Calculated properties

Sr3SnSe3S (#160)
functional: r²SCAN+rVV10
unit cell volume (hexagonal axes): 701.3 Å³
number of atoms in the cell: 24

Ga7PAs5Sb (#160)
functional: PET-OMAD-S (machine-learned potential)
unit cell volume (hexagonal axes): 969.9 Å³
number of atoms in the cell: 42

Ta2Ru3Al (#123)
functional: HSE12s+SOC
unit cell volume (Z = 1): 88.10 Å³
volume per atom: 14.68 Å³

Nb3WSn2 (#38)
functional: hybrid DFT (HSE06)
unit cell volume: 220.7 Å³
number of formula units Z: 2

WRu2Al8 (C2/m)
functional: DFT (PBEsol)
unit cell volume: 315.1 Å³
number of formula units Z: 2

A15 Nb3Pb
functional: optB88-vdW
unit cell volume (Z = 2): 154.5 Å³

RuNi3Si4 (R3)
functional: DFT (PBEsol)
unit cell volume (hexagonal axes, Z = 3): 276.3 Å³
volume per atom: 11.51 Å³

ScGaN2 (#164)
functional: PET-OMAD-S (machine-learned potential)
unit cell volume (12 atoms): 123.4 Å³

pyrite-type SiP2 (Pa-3)
functional: LAK
unit cell volume (12 atoms): 189.4 Å³

Cd3MgZn2Se5Te (Cm)
functional: hybrid DFT (HSE06)
unit cell volume (Z = 2): 660.1 Å³

Pd3Sn (#225)
functional: DFT (PBEsol)
unit cell volume (Z = 4): 252.1 Å³

B2NSb (P-3m1)
functional: rev-vdW-DF2
unit cell volume: 47.05 Å³
number of atoms in the cell: 4
volume per atom: 11.76 Å³

Co4Pt3Ni3 (#156)
functional: r²SCAN+rVV10
unit cell volume (Z = 1): 123.2 Å³

MgAg2Sn (#123)
functional: LAK
unit cell volume (4 atoms): 83.87 Å³

ZrTeO5 (C2/c)
functional: DFT (r2SCAN)
unit cell volume: 354.2 Å³
number of formula units Z: 4

Cd3Be2STe4 (#8)
functional: hybrid DFT (HSE06)
unit cell volume: 550.3 Å³
number of formula units Z: 2

LiSi11B6 (#64)
functional: DFT (r2SCAN)
unit cell volume: 2195 Å³
number of atoms in the cell: 144

Cs3Ga3Sb2AsH3 (#146)
functional: DFT (r2SCAN)
unit cell volume (hexagonal axes): 974.1 Å³
number of atoms in the cell: 36

Ti2MoAu (#40)
functional: DFT (r2SCAN)
unit cell volume (Z = 4): 258.5 Å³

MnMoN2 (P63/mmc)
functional: DFT (r2SCAN)
remark: not the ground state
unit cell volume: 80.88 Å³
number of atoms in the cell: 8

Ag2ZnSnTe2S2 (#42)
functional: HSEsol
unit cell volume (Z = 4): 845.1 Å³

CaLa2InO (#123)
functional: DFT (r2SCAN)
unit cell volume (Z = 1): 126.7 Å³
volume per atom: 25.34 Å³

SnPt2S3Se3 (P3m1)
functional: SCAN+rVV10
unit cell volume: 192.2 Å³
number of formula units Z: 1

HfSnSe4 (#166)
functional: DFT (PBE)
unit cell volume (hexagonal axes): 453.5 Å³
number of formula units Z: 3
volume per atom: 25.20 Å³